Calculated properties

r2SCAN run on NbMo in C2/m finished: unit cell volume = 200.5 Å³, number of atoms in the cell = 12
optB86b-vdW run on HfPtSn in F-43m finished: volume of the conventional unit cell = 254.6 Å³, number of atoms in the cell = 12
PET-OMat-S (machine-learned potential) run on Zr4WC4 in I4/m finished: volume of the unit cell (Z = 2) = 245.5 Å³, volume per atom = 13.64 Å³
HSE06 run on Cs2NiBi2 in Cmcm finished: conventional cell volume (Z = 4) = 805.8 Å³
PET-OMat-S (machine-learned potential) run on In3GaAl2N6 in P3m1 finished: unit-cell volume (Z = 1) = 161.7 Å³
HSE06 run on Ba2V3(PF6)F18 in R3m finished: conventional cell volume (hexagonal axes) = 1420 Å³, number of atoms in the cell = 90
PBEsol run on Sr2Zn3O5 in Immm finished: volume of the conventional unit cell (20 atoms) = 255.3 Å³
r2SCAN run on Sc14Hf3Zn31 in P3m1 finished: conventional cell volume (Z = 1) = 825.1 Å³, volume per atom = 17.19 Å³
OFR2 run on KTlCdSnSe4 in I222 finished: unit cell volume = 440.2 Å³, number of atoms in the cell = 16
rev-vdW-DF2 run on MoW2Se3Te3 in P3m1 finished: unit cell volume = 207.0 Å³, number of atoms in the cell = 9
PET-OMat-S (machine-learned potential) run on SiTe2 in P21/c finished: unit cell volume (36 atoms) = 1255 Å³
MACE-MPA-0 (machine-learned potential) run on ZnPtAl5 in P4/mmm finished: cell volume V = 118.7 Å³, number of formula units Z = 1
HSE06+D3(BJ) run on TiSnS2Se2 in P1 finished: unit cell volume = 129.5 Å³, number of formula units Z = 1
Stillinger-Weber (force field) run on Cd4S3Se in P3m1 finished: volume of the conventional unit cell = 204.2 Å³, number of formula units Z = 1
r2SCAN+rVV10 run on TaPd2 in Immm finished: unit cell volume = 92.22 Å³, number of formula units Z = 2
rev-vdW-DF2 run on Zn3GeO4 in Cm (remark: doubtful: it relaxed to a cell whose proportions differ from the given one's by over 8%) finished: unit cell volume (16 atoms) = 199.3 Å³
PBEsol run on SrBaNH in R3m finished: volume of the conventional unit cell (hexagonal axes) = 252.8 Å³, number of atoms in the cell = 12, volume per atom = 21.07 Å³
PBE run on PbHgO2 in R-3m finished: cell volume V (hexagonal axes, Z = 3) = 265.4 Å³, volume per atom = 22.12 Å³
r2SCAN run on Cs3Sr2PuO6 in C2/m finished: unit cell volume = 481.7 Å³, number of formula units Z = 2
r2SCAN run on Cu2TiSn in Fm-3m finished: volume of the unit cell (Z = 4) = 240.6 Å³
LAK run on Pb3SnTi2O9 in P4mm (remark: doubtful: it relaxed to a cell whose proportions differ from the given one's by over 8%) finished: unit-cell volume (15 atoms) = 211.6 Å³
r2SCAN0 run on Sr26ScO27 in Fm-3m finished: volume of the conventional unit cell (216 atoms) = 3592 Å³, volume per atom = 16.63 Å³
PBEsol run on V3Ru in Pm-3n finished: volume of the conventional unit cell = 104.8 Å³, number of atoms in the cell = 8
HSE06+D3 run on B19 MoPt finished: unit cell volume (Z = 2) = 57.44 Å³
MS1 run on Y2PbSi in Amm2 finished: volume of the conventional unit cell (Z = 2) = 203.3 Å³
r2SCAN run on PtPS in P2_13 finished: volume of the unit cell = 199.3 Å³, number of formula units Z = 4
PET-MAD-S 1.6 (machine-learned potential) run on KAg3Cl5F in Amm2 finished: cell volume = 489.2 Å³, number of formula units Z = 2
PBE run on rock-salt titanium mononitride in Fm-3m finished: volume of the unit cell (Z = 4) = 76.84 Å³
SOGGA11 run on CrAs2 (chromium diarsenide) in P6_3/mmc finished: unit cell volume (Z = 2) = 104.7 Å³
r2SCAN run on B5P2BiSb2 in R3m finished: volume of the conventional unit cell (hexagonal axes, 30 atoms) = 479.4 Å³, volume per atom = 15.98 Å³
PET-OMAD-S (machine-learned potential) run on Li5PS4Cl2 in Amm2 finished: unit cell volume (24 atoms) = 433.4 Å³, volume per atom = 18.06 Å³
optPBE-vdW run on Ba2GeI6 in R-3m finished: cell volume (hexagonal axes) = 1287 Å³, number of formula units Z = 3